DFT results

## m-ZrO2, C substitutional on O
DFT-HSE06 results
remark: the host may rearrange around C_O(+4)
metastable transition level (5+/4+) above E_v: 1.91 eV
metastable transition level (5+/4+) below E_c: 3.30 eV

## cubic GaP, P-site vacancy
DFT-r2SCAN results
remark: v_P(-3) can rearrange into a lower defect; v_P can rearrange into a lower defect; a lower state of v_P(-3) may be missing
metastable triple acceptor level (2-/3-) above E_v: 1.73 eV

## zinc-blende ZnS, H–vacancy complex (H_i–V_Zn)
DFT-r2SCAN results
metastable acceptor level (0/-) above E_v: 0.22 eV

## fluorite CaF2, Y substitutional on Ca
PBE0 results
remark: the host may rearrange around Y_Ca(-1)
metastable acceptor level (0/-) above E_v: 9.12 eV

## 4H-SiC, H–P complex (H_i–P_C)
DFT-r2SCAN results
metastable double donor level (2+/+) above E_v: 1.34 eV
metastable donor level (+/0) above E_v: 0.11 eV

## cubic Y2O3 [Ia-3], Ge on Y's site next to interstitial H
DFT-HSE06 results
metastable double donor level (2+/+) above E_v: 3.81 eV
metastable double donor level (2+/+) below E_c: 1.84 eV
metastable donor level (+/0) above E_v: 2.64 eV
metastable donor level (+/0) below E_c: 3.02 eV
metastable acceptor level (0/-) above E_v: 4.74 eV
metastable acceptor level (0/-) below E_c: 0.92 eV

## wurtzite BeO [P63mc], B on Be's site next to a vacancy of O
DFT-r2SCAN results
remark: B_Be–v_O(-3) can rearrange into a lower defect; B_Be–v_O can rearrange into a lower defect
metastable triple acceptor level (2-/3-) above E_v: 6.95 eV

## cubic MgO [Fm-3m, no. 225], Ga–Al complex (Ga_Mg–Al_Mg)
DFT-HSE06 results
metastable double donor level (2+/+) above E_v: 5.54 eV
metastable double donor level (2+/+) below E_c: 1.00 eV
metastable donor level (+/0) above E_v: 5.05 eV
metastable donor level (+/0) below E_c: 1.49 eV

## zircon-type HfSiO4, vacancy–F complex (V_Hf–F_O)
DFT-HSE06 results
remark: F_O–v_Hf(-5) has rearranged away from the named sites; the host may rearrange around F_O–v_Hf(-5); F_O–v_Hf(-5) may not be converged
metastable transition level (4-/5-) above E_v: 6.11 eV
metastable transition level (4-/5-) below E_c: 1.13 eV